DFT results

According to PBEsol+DMFT, CrAs2 (space group C2/m) (+1.5% uniaxial strain along [001]) has a coefficient of the T-linear term in the electronic heat capacity of 4.449 mJ/(mol K²).
According to DFT-r2SCAN, Sc<sub>10</sub>Ge<sub>4</sub>N<sub>3</sub> (space group #139) has an energy above hull (E<sub>hull</sub>) of 90 meV/atom, a cohesive energy (E<sub>coh</sub>) of 5.39 eV atom⁻¹, a N(E<sub>F</sub>) of 0.61 per eV per atom, a band value of the electronic specific heat coefficient of 24.3 mJ/(mol K²) and a mass density of 4.44 g/cm3.
At the r2SCAN+rVV10 level, K4ZnP2 (space group R-3m) shows a C<sub>V</sub> at 50 K of 77.0 J/(mol K), a C<sub>V</sub> at 100 K of 129.5 J/(mol K), a C<sub>V</sub> at 200 K of 158.2 J/(mol K), a C<sub>V</sub> at 298 K of 166.6 J/(mol K), a C<sub>V</sub> at 600 K of 172.2 J/(mol K) and a C<sub>V</sub> at 1000 K of 173.6 J/(mol K).
At the PBEsol+DMFT level, Co4PdPt3 (space group Cm) (+1.5% shear strain between [100] and [010]) shows a coefficient of the T-linear term in the electronic heat capacity of 151.04 mJ/(mol K²).
At the DFT-r2SCAN level, Ti3Mn2Al3 (space group Immm) shows an energy above hull (E<sub>hull</sub>) of 37 meV/atom, a cohesive energy (E<sub>coh</sub>) of 4.26 eV atom⁻¹, a N(E<sub>F</sub>) of 0.60 per eV per atom, a band value of the electronic specific heat coefficient of 11.36 mJ/(mol K²) and a mass density of 4.53 g/cm3.
According to DFT-r2SCAN, Nb6NiRh (space group Pm-3) has an energy above hull (E<sub>hull</sub>) of 33 meV/atom, a cohesive energy (E<sub>coh</sub>) of 6.28 eV atom⁻¹, a N(E<sub>F</sub>) of 0.76 per eV per atom, a band value of the electronic specific heat coefficient of 14.32 mJ/(mol K²) and a mass density of 8.95 g/cm3.
According to DFT-r2SCAN, HfZrTiNi<sub>3</sub>PdAs<sub>4</sub> (space group #6) has an energy above hull (E<sub>hull</sub>) of 39 meV/atom, a cohesive energy (E<sub>coh</sub>) of 5.00 eV atom⁻¹, a N(E<sub>F</sub>) of 0.18 per eV per atom, a band value of the electronic specific heat coefficient of 4.7 mJ/(mol K²), a mass density of 8.48 g/cm3 and a formation enthalpy with spin-orbit coupling of -0.795 eV atom⁻¹.
At the DFT-r2SCAN level, La<sub>3</sub>AuZn<sub>2</sub> (space group #123) shows an energy above hull (E<sub>hull</sub>) of 14 meV/atom, a cohesive energy (E<sub>coh</sub>) of 3.53 eV atom⁻¹, a N(E<sub>F</sub>) of 0.80 per eV per atom, a band value of the electronic specific heat coefficient of 11.22 mJ/(mol K²), a mass density of 7.75 g/cm3 and a formation enthalpy with spin-orbit coupling of -0.512 eV atom⁻¹.
According to PBEsol+DMFT, Cr5FeIr2N2 (space group I4/mmm) has a coefficient of the T-linear term in the electronic heat capacity of 67.76 mJ/(mol K²).
According to PET-OMAD-S (machine-learned potential), GaAl3As4 (space group Pm) has a lowest q = 0 optical phonon frequency ν<sub>opt</sub> (minus sign if imaginary) of 55.09 cm-1, an orientation-averaged linear thermal expansion coefficient α<sub>L</sub>(300 K) of 3.629 ppm/K, a thermodynamic Grüneisen parameter γ<sub>th</sub> at 300 K of 0.450, a Cp (300 K) of 180.00 J/(mol K) and a S_298.15 of 236.40 J/(mol K).
According to DFT-r2SCAN, Ce<sub>2</sub>Cu<sub>5</sub>Zn<sub>2</sub> (space group #166) has an energy above hull (E<sub>hull</sub>) of 32 meV/atom, a cohesive energy (E<sub>coh</sub>) of 3.55 eV atom⁻¹, a N(E<sub>F</sub>) of 0.76 per eV per atom, a band value of the electronic specific heat coefficient of 16.11 mJ/(mol K²) and a mass density of 8.16 g/cm3.
At the DFT-r2SCAN level, Sc3MgIr4 (space group R-3m) shows an energy above hull (E<sub>hull</sub>) of 0.0 meV/atom, a cohesive energy (E<sub>coh</sub>) of 6.25 eV atom⁻¹, a N(E<sub>F</sub>) of 0.36 per eV per atom, a band value of the electronic specific heat coefficient of 6.80 mJ/(mol K²), a mass density of 11.97 g/cm3 and a formation enthalpy with spin-orbit coupling of -0.939 eV atom⁻¹.
According to r2SCAN+U+rVV10, Li4MnBr6F (space group F-43m) has an energy above hull (E<sub>hull</sub>) of 104 meV/atom, a N(E<sub>F</sub>) of 0.33 per eV per atom, a band value of the electronic specific heat coefficient of 9.2 mJ/(mol K²) and a mass density of 3.20 g/cm3.
At the DFT-r2SCAN level, Sc<sub>2</sub>ZrInB (space group #123) shows an energy above hull (E<sub>hull</sub>) of 75 meV/atom, a cohesive energy (E<sub>coh</sub>) of 5.00 eV atom⁻¹, a N(E<sub>F</sub>) of 0.24 per eV per atom, a band value of the electronic specific heat coefficient of 2.85 mJ/(mol K²) and a mass density of 5.04 g/cm3.
According to DFT-r2SCAN, BaIrIn<sub>4</sub> (space group #51) has a C<sub>V</sub> at 50 K of 81.0 J/(mol K), a C<sub>V</sub> at 100 K of 124.2 J/(mol K), a C<sub>V</sub> at 200 K of 142.2 J/(mol K), a C<sub>V</sub> at 298 K of 146.4 J/(mol K), a C<sub>V</sub> at 600 K of 148.8 J/(mol K) and a C<sub>V</sub> at 1000 K of 149.4 J/(mol K).
At the DFT-r2SCAN level, ordered ZnGa<sub>1.5</sub>Al<sub>0.5</sub> (space group #65) shows an energy above hull (E<sub>hull</sub>) of 142 meV/atom, a cohesive energy (E<sub>coh</sub>) of 2.37 eV atom⁻¹, a N(E<sub>F</sub>) of 0.39 per eV per atom, a band value of the electronic specific heat coefficient of 2.73 mJ/(mol K²) and a mass density of 6.01 g/cm3.
According to DFT-r2SCAN, CuZn<sub>2</sub> (space group #63) has an energy above hull (E<sub>hull</sub>) of 26 meV/atom, a cohesive energy (E<sub>coh</sub>) of 2.37 eV atom⁻¹, a N(E<sub>F</sub>) of 0.23 per eV per atom, a band value of the electronic specific heat coefficient of 1.65 mJ/(mol K²) and a mass density of 8.34 g/cm3. As measured, CuZn2 (danbaite, cubic) has a density of 7.36 g/cm³ (calculated from cell, X-ray).
At the r2SCAN+rVV10 level, K<sub>2</sub>SnAs<sub>2</sub>S<sub>6</sub> (space group #147) shows a C<sub>V</sub> at 50 K of 87 J/(mol K), a C<sub>V</sub> at 100 K of 163 J/(mol K), a C<sub>V</sub> at 200 K of 230 J/(mol K), a C<sub>V</sub> at 298 K of 252 J/(mol K), a C<sub>V</sub> at 600 K of 268 J/(mol K) and a C<sub>V</sub> at 1000 K of 272 J/(mol K).
According to r2SCAN+rVV10, Y8AuSb3Te4 (space group R-3m) has an energy above hull (E<sub>hull</sub>) of 27 meV/atom, a cohesive energy (E<sub>coh</sub>) of 5.00 eV atom⁻¹, a N(E<sub>F</sub>) of 0.41 per eV per atom, a band value of the electronic specific heat coefficient of 15.4 mJ/(mol K²), a mass density of 6.38 g/cm3 and a formation enthalpy with spin-orbit coupling of -1.446 eV atom⁻¹.
At the DFT-r2SCAN level, CaBi<sub>2</sub>O<sub>4</sub> (space group #12) shows a C<sub>V</sub> at 50 K of 37.1 J/(mol K), a C<sub>V</sub> at 100 K of 73.5 J/(mol K), a C<sub>V</sub> at 200 K of 125.3 J/(mol K), a C<sub>V</sub> at 298 K of 147.7 J/(mol K), a C<sub>V</sub> at 600 K of 167.3 J/(mol K) and a C<sub>V</sub> at 1000 K of 171.5 J/(mol K). Experiment gives CaBi2O4 (C2/c) a heat capacity of 151.3 J/(mol K) (298.15 K).
According to DFT-r2SCAN, Mg<sub>2</sub>Rh<sub>4</sub>Si<sub>3</sub> (space group #64) has an energy above hull (E<sub>hull</sub>) of 42 meV/atom, a cohesive energy (E<sub>coh</sub>) of 5.11 eV atom⁻¹, a N(E<sub>F</sub>) of 0.40 per eV per atom, a band value of the electronic specific heat coefficient of 8.46 mJ/(mol K²) and a mass density of 6.87 g/cm3.
At the PBEsol+DMFT level, Mo<sub>2</sub>Au (space group #139) (pressure: 20 GPa) shows a coefficient of the T-linear term in the electronic heat capacity of 5.340 mJ/(mol K²).
At the r2SCAN+rVV10 level, BiSn4Te7 (space group P-3m1) shows an energy above hull (E<sub>hull</sub>) of 9 meV/atom, a cohesive energy (E<sub>coh</sub>) of 3.07 eV atom⁻¹, a N(E<sub>F</sub>) of 0.37 per eV per atom, a band value of the electronic specific heat coefficient of 10.6 mJ/(mol K²), a mass density of 6.73 g/cm3 and a formation enthalpy with spin-orbit coupling of -0.226 eV atom⁻¹.
At the DFT-r2SCAN level, RbPdAlF<sub>6</sub> (space group #62) shows a C<sub>V</sub> at 50 K of 51.3 J/(mol K), a C<sub>V</sub> at 100 K of 97.2 J/(mol K), a C<sub>V</sub> at 200 K of 157.5 J/(mol K), a C<sub>V</sub> at 298 K of 186.3 J/(mol K), a C<sub>V</sub> at 600 K of 213.3 J/(mol K) and a C<sub>V</sub> at 1000 K of 220.5 J/(mol K).